Simulation summary

Formula  Space group  System  Functional  Remark  Result
BaFe2(PO4)2  P3121  -  r2SCAN+U  -  volume 15 A^3/atom
BaNiO3  P63mc  gold dopant on a nickel site (Au_Ni), substituted fraction x = 1/6  DFT (r2SCAN)  doubtful: the cell isn't fully relaxed  cell spin magnetic moment 1 Bohr magnetons; highest spin magnetic moment among all atomic sites 0.587 Bohr magnetons
Tl2Zr3Te6  C2/m  -  hybrid DFT (HSE06)  -  calculated VBM–CBM gap 0.0 eV
cubic GeTe(100) on hexagonal InGaO3(11-20)  -  -  r2SCAN+rVV10 with HSE06 band edges  -  barrier height for holes going from GeTe to InGaO3 3.29 eV; barrier height for electrons going from InGaO3 to GeTe 0.28 eV